DFT results

Q: What does DFT-r2SCAN give for Ca$_{2}$Ag$_{3}$Ga$_{4}$Al (space group P-4m2, no. 115)?
A: The CIE L* is 78, the a* value is 5, the CIE b* is 6 and the CIE 1976 a,b chroma is 8.